1. MgGa2O4 (Cmce): HSE06 volume of the unit cell (Z = 4) 305.4 Å³
2. YInSe (P4/nmm, no. 129): r2SCAN+rVV10 volume of the unit cell 151.4 Å³, number of atoms in the cell 6